Task: estimate the r2SCAN+U result for the (0 1 0) facet of barium chromium oxide Ba₂CrO₄ (space group P2₁/c) (terminated by a half-occupied layer of Ba₂O₂, with Ba, pattern: 1 of 2 that end so beneath).
Answer: directionally averaged tensile surface stress 0.6 N/m